DFT results

crystal & space group & theory & result \\
\hline
Rb$_{2}$NiMnCl$_{6}$ & No. 166 & r2SCAN+U+rVV10 & energy above hull 7 meV/atom; density 3.36 g/cm³ \\
MgFeTiO$_{4}$ & No. 76 & r2SCAN+U & energy above hull 14 meV/atom; density 4.21 g/cm³ \\
Tl$_{3}$Mn$_{2}$PaS$_{6}$ & No. 12 & r2SCAN & energy above hull 0.0 meV/atom; cohesive energy 4.16 eV/atom; density 6.66 g/cm³; formation energy with spin-orbit coupling -1.063 eV/atom \\
Ba$_{3}$BiO$_{3}$Cl$_{3}$ & No. 62 & r2SCAN+rVV10 & energy above hull 0.0 meV/atom; cohesive energy 4.86 eV/atom; density 5.11 g/cm³; formation energy with spin-orbit coupling -2.659 eV/atom \\
K$_{2}$CuMnCl$_{6}$ & No. 139 & r2SCAN+U & energy above hull 20 meV/atom; density 2.82 g/cm³ \\
Cu$_{2}$ZrTeSeS & No. 12 & r2SCAN & energy above hull 45 meV/atom; cohesive energy 4.38 eV/atom; density 5.87 g/cm³; formation energy with spin-orbit coupling -0.834 eV/atom \\
K$_{3}$TeO$_{3}$F$_{3}$ & No. 146 & r2SCAN & energy above hull 0.0 meV/atom; cohesive energy 3.75 eV/atom; density 3.40 g/cm³; formation energy with spin-orbit coupling -2.142 eV/atom \\
SrCuCrS$_{3}$ & No. 63 & r2SCAN & energy above hull 48 meV/atom; cohesive energy 4.30 eV/atom; density 4.44 g/cm³ \\
RbAgZrTe3 & P21/m & r2SCAN+rVV10 & energy above hull 0.0 meV/atom; cohesive energy 3.87 eV/atom; density 5.76 g/cm³; formation energy with spin-orbit coupling -0.948 eV/atom \\
Fr$_{2}$La$_{6}$N$_{2}$Te$_{7}$ & No. 12 & r2SCAN+rVV10 & energy above hull 32 meV/atom; density 5.71 g/cm³; formation energy with spin-orbit coupling -1.794 eV/atom \\
Cs$_{6}$Po$_{2}$Se & No. 71 & r2SCAN+rVV10 & energy above hull 30 meV/atom; cohesive energy 2.53 eV/atom; density 4.20 g/cm³; formation energy with spin-orbit coupling -1.127 eV/atom \\
RuLa$_2$Ba$_4$SbO$_{12}$ & C2/m, no. 12 & r2SCAN & energy above hull 0.0 meV/atom; cohesive energy 5.71 eV/atom; density 6.48 g/cm³; formation energy with spin-orbit coupling -2.757 eV/atom \\
Ra$_{2}$PuS$_{6}$ & No. 137 & r2SCAN+rVV10 & energy above hull 0.0 meV/atom; cohesive energy 4.57 eV/atom; density 6.09 g/cm³; formation energy with spin-orbit coupling -1.729 eV/atom \\
SnSb4Se7 & P21/m & r2SCAN+rVV10 & energy above hull 8 meV/atom; cohesive energy 3.11 eV/atom; density 5.75 g/cm³; formation energy with spin-orbit coupling -0.304 eV/atom \\
PbHg$_{3}$Br$_{8}$ & No. 12 & r2SCAN+rVV10 & energy above hull 32 meV/atom; cohesive energy 2.07 eV/atom; density 6.29 g/cm³; formation energy with spin-orbit coupling -0.609 eV/atom \\
FeIn2PuO8 & Cmmm & r2SCAN+U & energy above hull 79 meV/atom; density 7.20 g/cm³; formation energy with spin-orbit coupling -2.056 eV/atom \\
C$_{12}$H$_{11}$Cl$_{2}$N$_{3}$Zn & No. 2 & r2SCAN+rVV10 & energy above hull 186 meV/atom; cohesive energy 4.90 eV/atom; density 1.78 g/cm³ \\
Li$_{2}$AgPaCl$_{8}$ & No. 2 & r2SCAN+rVV10 & energy above hull 51 meV/atom; cohesive energy 3.84 eV/atom; density 3.41 g/cm³; formation energy with spin-orbit coupling -1.866 eV/atom \\
CrVMoO6 & P42nm & r2SCAN+U & energy above hull 0.0 meV/atom; density 5.27 g/cm³ \\
K3GdSi2O7 & P63/mcm & r2SCAN & energy above hull 0.0 meV/atom; cohesive energy 5.67 eV/atom; density 3.57 g/cm³ \\
Ag$_{2}$NbV$_{2}$S$_{6}$ & No. 2 & r2SCAN & energy above hull 50 meV/atom; cohesive energy 4.46 eV/atom; density 4.60 g/cm³ \\
Cs2GaNpBr6 & C2/m & r2SCAN+rVV10 & energy above hull 69 meV/atom; cohesive energy 3.55 eV/atom; density 4.53 g/cm³; formation energy with spin-orbit coupling -1.684 eV/atom \\
cubic antiperovskite Ba$_{3}$BiN & - & r2SCAN+rVV10 & energy above hull 62 meV/atom; cohesive energy 3.83 eV/atom; density 6.30 g/cm³; formation energy with spin-orbit coupling -1.014 eV/atom \\
ScCrAsO6 & P42nm & r2SCAN+U & energy above hull 135 meV/atom; density 4.89 g/cm³ \\